{"compound": "BiIn", "space_group": "P4/nmm", "method": "CHGNet 0.3.0 (machine-learned potential)", "remark": "doubtful: it relaxed to a cell whose proportions differ from the given one's by over 8%", "unit cell volume (Z = 2) [Å³]": 123.5, "volume per atom [Å³]": 30.88}
{"compound": "Rb2KCsI2Br2", "space_group": "I-4m2", "method": "GGA-PBE", "volume of the conventional unit cell [Å³]": 789.6, "number of formula units Z": 2, "volume per atom [Å³]": 49.35}
{"compound": "Mo2WHf5N8", "space_group": "Pm", "method": "r²SCAN", "unit cell volume [Å³]": 178.4, "number of formula units Z": 1}
{"compound": "Nb8TaZr3", "space_group": "R3m", "method": "r²SCAN", "cell volume (hexagonal axes, 36 atoms) [Å³]": 709.7}
{"compound": "delafossite PtCoO2", "method": "r2SCAN+U", "cell volume (hexagonal axes, Z = 3) [Å³]": 123.1}
{"compound": "Cu2Nb", "space_group": "Immm", "method": "HSE", "cell volume [Å³]": 83.07, "number of atoms in the cell": 6}
{"compound": "TiZrO4", "space_group": "I-4m2", "method": "r²SCAN", "unit-cell volume [Å³]": 154.3, "number of atoms in the cell": 12, "volume per atom [Å³]": 12.86}
{"compound": "Cu2PdNi", "space_group": "P4/mmm", "method": "r²SCAN", "unit cell volume (4 atoms) [Å³]": 48.76}